Sr2Pt4InSb3 (P-4m2) / r2SCAN / density of electronic states at ε$_{F}$ 0.49 per eV per atom
BaNiRhP2 (I-4m2) / r2SCAN / density of electronic states at ε$_{F}$ 0.76 per eV per atom
tetragonal As$_{2}$BaRhRu (#119) / r2SCAN / density of electronic states at ε$_{F}$ 0.41 per eV per atom
Sn3AsSe6 (P21/m) / r2SCAN+rVV10 / density of electronic states at ε$_{F}$ 0.32 per eV per atom
ScMg5In6 (Immm) / r2SCAN / density of electronic states at ε$_{F}$ 0.40 per eV per atom
LiY3Rh2 (P-3m1) / r2SCAN / density of electronic states at ε$_{F}$ 0.50 per eV per atom
orthorhombic Au$_{2}$In$_{9}$Sr$_{3}$ (#71) / r2SCAN / density of electronic states at ε$_{F}$ 0.32 per eV per atom
cubic Al$_{16}$Co$_{7}$Sc$_{6}$ (#225) / r2SCAN / density of electronic states at ε$_{F}$ 0.37 per eV per atom